DFT results

* rhombohedral VMg4O5 (space group No. 166): r²SCAN+U density 4.01 g/cm3, formation energy with respect to competing phases 2 meV per atom
* MnMoO4 (space group I41md): r²SCAN+U density 5.50 g/cm3, formation energy with respect to competing phases 86 meV per atom, electronic density of states at the Fermi level N(E_F) 0.03 per eV per atom; vs measured: MnMoO4 (α, C2/m): density = 4.05 g/cm³ (297 K, pycnometry)
* Na2Te2O7 (space group Imma): r²SCAN density 5.045 g/cm3, formation energy with respect to competing phases -53 meV per atom, crystal binding energy relative to isolated atoms 3.80 eV atom⁻¹
* cubic Pa2Pb2O7 (space group No. 227): r²SCAN density 8.79 g/cm3, formation energy with respect to competing phases 79 meV per atom, crystal binding energy relative to isolated atoms 6.34 eV atom⁻¹
* hexagonal iron monoboride (space group No. 187): r²SCAN density 6.89 g/cm3, crystal binding energy relative to isolated atoms 5.36 eV atom⁻¹, electronic density of states at the Fermi level N(E_F) 0.337 per eV per atom; vs measured: FeB (orthorhombic, Pnma): density = 6.73 g/cm³
* melt-quenched amorphous Ge30Te38Se32: r²SCAN+rVV10 (remark: a learned potential made the glass) density 4.880 g/cm3, modulus of elasticity in tension 18.458 GPa, mean coordination number 2.613, bond length (mean) 2.530 Å, formation energy per atom (E_form) -0.061 eV atom⁻¹
* K4MgP14 (space group P-1): r²SCAN density 1.96 g/cm3, formation energy with respect to competing phases 20 meV per atom, crystal binding energy relative to isolated atoms 3.22 eV atom⁻¹
* FeNi11Al4 (space group I4/mmm): r²SCAN density 7.57 g/cm3, formation energy with respect to competing phases 9 meV per atom, crystal binding energy relative to isolated atoms 4.80 eV atom⁻¹, electronic density of states at the Fermi level N(E_F) 0.48 per eV per atom
* tetragonal Al3FeMn2 (space group No. 123): GGA-PBEsol density 5.60 g/cm3, formation energy with respect to competing phases 56 meV per atom, electronic density of states at the Fermi level N(E_F) 0.58 per eV per atom
* melt-quenched amorphous As21Ge18Se61: r²SCAN+rVV10 (remark: a learned potential made the glass) density 4.280 g/cm3, modulus of elasticity in tension 15.511 GPa, mean coordination number 2.563, bond length (mean) 2.404 Å, formation energy per atom (E_form) -0.126 eV atom⁻¹
* NbO2 (space group P21/c): r²SCAN density 5.90 g/cm3, formation energy with respect to competing phases -22 meV per atom, crystal binding energy relative to isolated atoms 6.83 eV atom⁻¹; vs measured: NbO2 (I41/a): density = 5.9 g/cm³ (single crystal, 293 K); NbO2 (tetragonal, I41/a): cohesive energy = 6.9272 eV per atom (0 K)
* orthorhombic Al7Ni5 (space group No. 38): GGA-PBEsol density 5.216 g/cm3, average nearest-neighbour interatomic distance 2.438 Å, unit-cell parameter a 3.565 Å, lattice parameter b 5.488 Å, c 15.70 Å, mean Ni-site bond distance (CN = 12) 2.604 Å